DFT results

[DFT-HSE06] LiCuGa2S4 (space group I-4): cell volume (Z = 2) = 310.4 Å³
[DFT-r2SCAN] rhombohedral Pd₆Ag₂BP (space group R3̄, #148): cell volume (hexagonal axes) = 455.1 Å³, number of atoms in the cell = 30
[rVV10+SOC] Sn3PbTe4 (space group Pm-3m): cell volume = 273.8 Å³, number of formula units Z = 1, volume per atom = 34.23 Å³
[DFT-r2SCAN] hexagonal Nb₂CuGa₃ (space group P6₃/mmc, #194): cell volume = 177.6 Å³, number of formula units Z = 2, volume per atom = 14.80 Å³